DFT results

CaCuF6 (P-1); r²SCAN; energy of formation: -2.37 eV/atom
K₂Co₃V₂O₈(OH)₂ (C2/m); r2SCAN+U; elastic constant (C46): -5.0 GPa
amorphous In35Zn33Ga32 oxide; r2SCAN+rVV10 (remark: a learned potential made the glass); density: 5.928 g/cm³; Young's modulus: 101 GPa; mean coordination of the cations: 4.77; mean bond length: 2.023 Å; formation energy: -1.79 eV/atom
ScPd2Zn9 (R-3m); r²SCAN; interband ε2 (3 eV): 18; interband ε2 (5 eV): 6.7
Pt-Cu-Ag compound PtCu₄Ag (P1̄); r²SCAN; plasma frequency: 6.15 eV; rms Fermi velocity: 7.42 ×10⁵ m/s; resistivity times mean free path: 10.1 ×10⁻¹⁶ Ω m²; lowest plasma frequency: 5.87 eV; highest plasma frequency: 6.39 eV; resistivity times mean free path along best axis: 9.37 ×10⁻¹⁶ Ω m²
manganese palladium sulfide (Mn₂Pd₃S₆) (R3̄m), double counting: fixed, kelvin: 600; r2SCAN+DMFT at 600 K with a fixed double counting, paramagnetic; paramagnet's gap by DMFT: 0.0 eV; paramagnet's largest lasting local moment along one axis by DMFT: 3.80 μB; largest instantaneous local moment along one axis by DMFT: 3.96 μB
Pt4Cu3Ga (I4/mmm); r²SCAN; bulk modulus: 213 GPa
manganese gallium tin silicide (Mn₆Ga₂SnSi₃) (Cmmm); PBEsol+DMFT; largest lasting moment of a d shell in the paramagnet: 1.639 μB; largest instantaneous moment of a d shell: 2.417 μB; mass enhancement of the quasiparticles: 3.416
Zr-Ni-Ag compound Zr₂Ni₂Ag (P4/mbm), Al atom occupying a Ni lattice site (Al_Ni), 1 in 12; r²SCAN; density of states within about 0.4 eV of the Fermi level: 0.736 states/eV per atom
CuGeSiP₃ (Cm), electrons; HSE06+SOC; Seebeck coefficient at 300 K (doping 1e+18 per cm³): -479 μV/K; Seebeck coefficient at 300 K (doping 1e+19 per cm³): -287 μV/K; Seebeck coefficient at 300 K (doping 1e+20 per cm³): -116 μV/K; Seebeck coefficient at 300 K (doping 1e+21 per cm³): -41 μV/K
SeBrCl3 (Cc); r2SCAN+rVV10; mean electron mass: 1.20 m_e
Ca-Au-Zn-Al compound CaAuZnAl₂ (Imm2); r²SCAN; interband ε2 (3 eV): 12; interband ε2 (5 eV): 4.3
non-crystalline Si₃N₄, Nb atom occupying a Si site (Nb_Si); HSE06 (remark: this method missed its lab check in oxides; a learned potential made the glass); standard deviation over sites of the vertical level above valence band (charge +1 to 0): 0.32 eV; standard deviation over sites of the vertical level above valence band (charge 0 to +1): 0.25 eV; standard deviation over sites of the vertical level above valence band (charge 0 to -1): 0.32 eV; standard deviation over sites of the vertical level above valence band (charge -1 to 0): 0.67 eV
non-crystalline Si-Al-O-N (cation ratio Si:Al = 95:5, N/(N+O) = 0.95); r2SCAN+rVV10 (remark: a learned potential made the glass; this method failed its lab check; its conductivities tend to be low); Allen-Feldman thermal conductivity (600 K): 1.88 W/(m K)
Bi₃Se₄Br (C2/m); r2SCAN+rVV10; lattice thermal conductivity along a at 300 K by the Boltzmann equation in r2SCAN: 0.54 W/(m K); lattice thermal conductivity along b at 300 K by the Boltzmann equation in r2SCAN: 1.41 W/(m K); lattice thermal conductivity along c at 300 K by the Boltzmann equation in r2SCAN: 0.65 W/(m K); free path beyond which half of the heat is carried at 300 K by the Boltzmann equation in r2SCAN: 15.2 nm; mean lattice thermal conductivity with one isotope of each element at 300 K by the Boltzmann equation in r2SCAN: 0.85 W/(m K); share of the heat-carrying phonons' scattering that is by four-phonon collisions at 300 K by the Boltzmann equation in r2SCAN: 12.0 %
calcium magnesium phosphide (CaMg₅P₄) (P3̄m1); TASK; calculated excess of the least direct gap over the band gap in TASK: 0.98 eV
Ba-Au-In-Sn compound Ba₂AuIn₃Sn₄ (P4̄m2); r²SCAN; width of hyperbolic range: 0.22 eV; mean interband ε2 from 800 to 2500 nm: 25
Ag3OsCl2F6 (C2/m); r²SCAN; mean Bader charge (Ag): 0.70 e; mean Bader charge (Os): 2.71 e; mean Bader charge (Cl): -0.54 e; mean Bader charge (F): -0.62 e
bismuth copper palladium sulfide (BiCuPdS₃) (P2₁2₁2₁); r²SCAN; nearest neighbours (Cu–S): 2.27 Å; nearest neighbours (Pd–S): 2.34 Å; nearest neighbours (Bi–S): 2.64 Å
BeMgCdSSe₂ (Pmn2₁), 2 + 2 superlattice; PET-OMat-S (machine-learned potential); shear modulus (Hill average): 21.66 GPa; Young's modulus (Hill average): 57.51 GPa; Poisson's ratio (Hill average): 0.327; longitudinal speed of sound in a polycrystal: 4.577 km/s; transverse speed of sound in a polycrystal: 2.319 km/s; elastic Debye temperature: 271.9 K
C₄₆H₂₆Br₆N₈O₁₂ (P1̄); rVV10 (remark: without LO-TO splitting); top optical phonon: 3175 cm-1
Cmcm BaCu₄S₃(010) on top of I4/mmm Sr₂TiO₄(001); r2SCAN+rVV10; work of separation: 0.75 J/m²; shortest distance across: 2.50 Å; interface dipole: 0.22 eV
InWN3 (P21/m); PBEsol; density: 7.422 g/cm³; mean distance to the nearest neighbour: 1.931 Å; lattice constant a: 5.761 Å; lattice constant b: 3.426 Å; lattice constant c: 7.857 Å; β of the conventional cell: 100.6 °
copper platinum oxide (CuPt₃O₈) (R3̄m), at 600 K; r2SCAN+rVV10 (remark: metallic, and in good metals electrons carry most of the heat; the lattice part leaves out scattering by electrons, so may be too high); lattice thermal conductivity: 18 W/(m K); isotopically pure lattice thermal conductivity: 18 W/(m K); lattice thermal conductivity in 100 nm grains: 12 W/(m K); lattice thermal diffusivity: 5.5 mm²/s; isochoric heat capacity: 3.29 MJ/(m³ K); heat capacity weighted anharmonic linewidth percent of frequency: 1.4
La(111)–ScN(001) interface; r2SCAN+rVV10 (remark: this method failed its lab check); work of separation: 1.51 J/m²; work of adhesion (at most twice the metal's surface energy): 1.51 J/m²; contact angle: 40 degrees
Tl2PdBr2Cl2 (Cmmm); r2SCAN+rVV10; band centre from the valence band top (filled shells, Br 4p): -2.47 eV; electrons per atom (filled shells, Cl 3p): 5.4; band centre from the valence band top (filled shells, Cl 3p): -3.17 eV
YScSb2 (R-3m); r2SCAN+rVV10; electrons per atom (filled shells, Y 4d): 2.0; electrons per atom (filled shells, Sc 3d): 1.8; band centre from the Fermi level (filled shells, Sc 3d): -2.12 eV; electrons per atom (filled shells, Sb 5s): 1.6; band centre from the Fermi level (filled shells, Sb 5s): -9.23 eV; electrons per atom (filled shells, Sb 5p): 4.0
MAX-phase Sc₂GaC; r²SCAN; density: 4.13 g/cm³; energy above competing phases: 70 meV/atom; cohesive energy: 5.25 eV/atom; states at Fermi level: 0.56 per eV per atom
GeTe₂ (P2₁/c), at 1.5 GPa; r2SCAN+D3(BJ)+SOC; density of states within about 0.4 eV of the Fermi level: 0.181 states/eV per atom
mu-Mo₆Co₇; PBEsol; density of states within about 0.4 eV of the Fermi level: 1.181 states/eV per atom; spin polarisation near the Fermi level: -5.18 %; largest spin moment on one atom: 0.980 μB
TiFe (Pm-3m), (100) surface, ending in half a plane of Fe over Ti; r²SCAN; tensile surface stress averaged over directions: 1.7 N/m
Cs2MgZnSb2 (Ibam); r2SCAN+rVV10; electrons per atom (filled shells, Cs 5p): 6.0; band centre from the valence band top (filled shells, Cs 5p): -9.81 eV; electrons per atom (filled shells, Zn 3d): 10; band centre from the valence band top (filled shells, Zn 3d): -7.00 eV; electrons per atom (filled shells, Sb 5s): 1.8; band centre from the valence band top (filled shells, Sb 5s): -8.70 eV